Computed values

With r2SCAN+rVV10, we obtain for WSm3O6Cl3 (11-20) (space group #176) a surface formation energy of 0.8 J/m^2.
Calculations on RuHfI6 (space group #162) ((0001) biaxial strain, ε = -0.75%) with HSE06+D3 yield a lowest zone-center optical phonon frequency (negative if imaginary) of -32.60 cm⁻¹.
With r2SCAN+SOC, we obtain for SrWN3 (space group P1) (remark: The undoped crystal's own electrons and holes change the coefficient by 10 μV/K or more up to 10¹⁸ per cm³ at 900 K, and the second set's often at heavier doping and lower temperature too. Those values hang on the gap, and on giving electrons and holes the same relaxation time. r2SCAN usually makes a gap too narrow. HSE06 gives these bands a gap of 1.92 eV) an undoped electrical conductivity over relaxation time at 600 K of 6.5e-05 ×10¹⁸ per Ω m s and an undoped electrical conductivity over relaxation time at 900 K of 0.0065 ×10¹⁸ per Ω m s.
Calculations on CaFe2O4-type La2BaO4 with DFT-r2SCAN yield a calculated direct gap Eg^dir of 3.69 eV.